Within r2SCAN, Ca3Pd3Ge2 in Pnma is found to have a bulk modulus of 67 GPa. Within r2SCAN, CeCmO4 in I41/amd is found to have a bulk modulus of 184 GPa. HfCoBN in P4/nmm was studied in r2SCAN, where its bulk modulus equals 276 GPa. Within PET-OMat-S (machine-learned potential), Li3PSSe3 in Cm is found to have a bulk modulus of 28 GPa. Within r2SCAN+rVV10, Hg2AsF6 in C2/m is found to have a bulk modulus of 26 GPa. Y5Si4 in P21/c was studied in r2SCAN, where its bulk modulus equals 76 GPa. Within PBEsol, PrMgGa in P-62m is found to have a bulk modulus of 58 GPa. Ba2RuNbO6 in Pm-3m was studied in r2SCAN, where its bulk modulus equals 178 GPa. Within r2SCAN, Y2Sn3Sb in I41/amd is found to have a bulk modulus of 62 GPa. Within r2SCAN, Y2CoRhAl in Imm2 is found to have a bulk modulus of 93 GPa. Within r2SCAN, Th2CN in R-3m is found to have a bulk modulus of 170 GPa. Mn4Rh5Zn in P4/mmm was studied in r2SCAN, where its bulk modulus equals 184 GPa. Within r2SCAN, Ni6GeSb in P-6m2 is found to have a bulk modulus of 200 GPa. Within PBEsol, Sr4Se2BrCl3 in Cm is found to have a bulk modulus of 19 GPa. Within r2SCAN+rVV10, Ba3Sc8In3S16 in R-3m is found to have a bulk modulus of 52 GPa. Mg8AgIn2 in P4/mmm was studied in r2SCAN, where its bulk modulus equals 45 GPa.